Compound; Symmetry; Method; Fully quasiharmonic direction-averaged coefficient of linear thermal expansion at 300 K (r²SCAN+U) [10⁻⁶/K]; Absolute ratio of negative- to positive-Grüneisen mode contributions to thermal expansion at 300 K, calculated with r²SCAN+U [%]
MgNiO2; R-3m, rhombohedral; r²SCAN+U; 10.4; 0.00